Simulation summary

We ran r2SCAN+rVV10 on Ba2Bi2O2S3 (C2/m) and found that its principal EFG component Vzz at the Ba site is 7.32 ×10²¹ V/m², its asymmetry parameter of the electric field gradient at Ba is 0.22, its Ba quadrupolar coupling magnitude is 41.8 MHz, its maximum barium nuclear quadrupole resonance (NQR) frequency is 21.0 MHz, its principal EFG component Vzz at the Bi site is -48.8 ×10²¹ V/m² and its asymmetry parameter of the electric field gradient at Bi is 0.03.
We ran HSE06 + spin-orbit coupling on holes in Sr3GeO5 (P4/ncc) and found that its Seebeck coefficient S at T = 900 K and doping concentration 1e+18 cm⁻³ is 871 μV K⁻¹, its Seebeck coefficient S at T = 900 K and doping concentration 1e+19 cm⁻³ is 673 μV K⁻¹, its Seebeck coefficient S at T = 900 K and doping concentration 1e+20 cm⁻³ is 474 μV K⁻¹ and its Seebeck coefficient S at T = 900 K and doping concentration 1e+21 cm⁻³ is 275 μV K⁻¹.
We ran DFT (r2SCAN) on wurtzite CdO (P63mc) and found that its principal EFG component Vzz at the Cd site is 2.99 ×10²¹ V/m², its asymmetry parameter of the electric field gradient at Cd is 0.00, its principal EFG component Vzz at the O site is -1.05 ×10²¹ V/m², its asymmetry parameter of the electric field gradient at O is 0.00, its O quadrupolar coupling magnitude is 0.647 MHz and its maximum oxygen nuclear quadrupole resonance (NQR) frequency is 0.194 MHz.
We ran DFT (r2SCAN) on FeTh2Se5 (C2/c) and found that its critical temperature for antiferromagnetic order is 143 K, its mean-field critical temperature is 217 K, its Curie–Weiss temperature is -200 K, its magnon energy bandwidth is 32 meV, its maximum magnon velocity v_max is 18 km s⁻¹ and its minimum magnon velocity v_min is 9.6 km s⁻¹.